Calculated properties

crystal; symmetry; method; result
I6 K2 Sn1; P21/c; PBEsol; "volume of the unit cell 720.7 Å³; number of atoms in the cell 18; volume per atom 40.04 Å³"
Ag5 Au4 Sn3; P3m1; vdW-DF-cx; cell volume V (Z = 1) 229.3 Å³
Ba1 O12 Sr3 Zr4; P4/mmm; r2SCAN; "unit cell volume 288.4 Å³; number of atoms in the cell 20"
Pd; Fm-3m; SCAN; volume of the unit cell (4 atoms) 59.52 Å³
Br9 Li1 Mn2 Tl3; P-3m1; r²SCAN+U+rVV10; "cell volume V 422.7 Å³; number of atoms in the cell 15; volume per atom 28.18 Å³"
Ag1 Ga1 Ir1 Zn1; F-43m; LDA; "unit cell volume 224.4 Å³; number of formula units Z 4; volume per atom 14.03 Å³"
Co6 Fe1 Mn1; P4/mmm; MEAM (force field); unit cell volume (Z = 1) 89.95 Å³
ilmenite-type ZnSnO3; -; HSE06; "unit cell volume (hexagonal axes) 342.6 Å³; number of atoms in the cell 30; volume per atom 11.42 Å³"
B1 F4 Na1; I-4; PBE; "unit cell volume 268.2 Å³; number of atoms in the cell 12"
In1 S1; Fm-3m; PBEsol; volume of the conventional unit cell (Z = 4) 174.5 Å³
TiFeCo4; F-43m; PET-OMat-S (machine-learned potential); "volume of the conventional unit cell 290.2 Å³; number of atoms in the cell 24; volume per atom 12.09 Å³"
O6 Si2 Ti1; C2; rigid-ion Morse (force field); unit cell volume (Z = 2) 258.5 Å³
Al6 Ge2 Pt1; P-62m; PBEsol; unit cell volume (Z = 1) 150.6 Å³
cubic SrTiO3; -; PBEsol; "unit cell volume (5 atoms) 59.00 Å³; volume per atom 11.80 Å³"
Nb2CSeTe; Cm; vdW-DF2; unit cell volume (Z = 2) 206.2 Å³
KBaIrH6; F-43m; r2SCAN; "unit cell volume (36 atoms) 515.2 Å³; volume per atom 14.31 Å³"
Br1 Cl5 Cs1 Ti1 Tl1; Imm2; SevenNet-0 (machine-learned potential); "conventional cell volume 586.1 Å³; number of formula units Z 2"
AgCuO; Cmme; PBE+D3; "volume of the unit cell (12 atoms) 186.5 Å³; volume per atom 15.54 Å³"
Ir3 Si1; I4/mcm; r2SCAN; conventional cell volume (16 atoms) 219.4 Å³
Bi2 S3; P21/m; r2SCAN; "unit cell volume 292.6 Å³; number of atoms in the cell 10"
Bi1 Gd1 Te1; I4/mmm; r²SCAN+rVV10; "cell volume 360.1 Å³; number of atoms in the cell 12; volume per atom 30.01 Å³"
Al1 Ge1 Se3; R-3; r²SCAN+rVV10; cell volume (hexagonal axes, 30 atoms) 695.4 Å³
Au1 Pt1; P4/mmm; PET-OMAD-S (machine-learned potential); "cell volume V 31.76 Å³; number of formula units Z 1"
In3 La5; P63/mcm; r2SCAN; unit cell volume (16 atoms) 558.5 Å³
Al1 Cu2 Ga1 Se4; I-4; LDA; "conventional cell volume 342.8 Å³; number of formula units Z 2"
C2 Ge1 Si2; Cm; r2SCAN; "volume of the unit cell 245.9 Å³; number of formula units Z 4"
Al2 As3 Ga2 Sb1; Fmm2; HSE06; unit cell volume (32 atoms) 780.7 Å³
Ba2 Cu2 La1 O7 Tl1; Pmm2; r2SCAN; "cell volume V 194.2 Å³; number of formula units Z 1; volume per atom 14.94 Å³"
Mo1 O2; R3m; LDA; unit-cell volume (hexagonal axes, Z = 3) 96.62 Å³
Cu1 Te1 Tl1; Pnma; r²SCAN+rVV10; unit cell volume (12 atoms) 289.6 Å³
Fe4 Pd3 Pt1; C2/m; PBEsol; "cell volume V 211.7 Å³; number of atoms in the cell 16"
Ag3 Al2 Au1 La2 Mg2; C2; r²SCAN+SOC; cell volume (Z = 2) 448.0 Å³